DFT results

DFT-r2SCAN gives ZrMnRh2 (space group P4/mmm) a total magnetic moment of 0.00 μB/formula unit.

DFT-r2SCAN predicts that MgSn2WO6 (space group R3, no. 146) has a total magnetic moment of 0.00 μB/formula unit.

DFT-PBE gives USbAs (space group P4/nmm) a total magnetic moment of 0.00 μB/formula unit.

DFT-r2SCAN predicts that Ti8Mn2Co3Rh3 (space group I4/mmm, no. 139) (remark: doubtful; another spin order may be lower) has a total magnetic moment of 3.59 μB/formula unit.

r2SCAN+U predicts that Ba5FeMo4O20 (space group I41/a) (remark: the magnetic order is undecided) has a total magnetic moment of 0.00 μB/formula unit.

DFT-PBE predicts that rock-salt indium monotelluride has a total magnetic moment of 0.00 μB/formula unit.

DFT-r2SCAN predicts that OsAl6 (space group Cmcm) has a total magnetic moment of 0.00 μB/formula unit.

DFT-r2SCAN gives Fe9Pd9Pt8 (space group P4/m, no. 83) a total magnetic moment of 35.04 μB/formula unit.

DFT-HSE06 gives CaCrO4 (calcium chromate) (space group I4_1/amd, no. 141) a total magnetic moment of 0.00 μB/formula unit.

DFT-r2SCAN predicts that Rh6BiSbAs3 (space group P-6m2, no. 187) has a total magnetic moment of 0.00 μB/formula unit.

DFT (LDA) gives UCuAs2 (space group P4/nmm, no. 129) (remark: other calculations of this phase find no net moment) a total magnetic moment of 2.05 μB/formula unit.

PBEsol+U predicts that GdOs2Si2 (space group I4/mmm, no. 139) has a total magnetic moment of 7.19 μB/formula unit.

DFT-r2SCAN predicts that Fe2PtPd (space group Pmmm, no. 47) (remark: another spin order may be lower) has a total magnetic moment of 6.96 μB/formula unit.

DFT-PBE predicts that Rb2BeF4 (rubidium tetrafluoroberyllate) (space group Fd-3m, no. 227) has a total magnetic moment of 0.00 μB/formula unit.

DFT-HSE06 gives V6O13 (hexavanadium tridecaoxide) (space group C2, no. 5) a total magnetic moment of 0.00 μB/formula unit.

DFT (LDA) predicts that Sc2MnNi3 (space group Cmmm) (remark: another spin order may be lower) has a total magnetic moment of 3.78 μB/formula unit.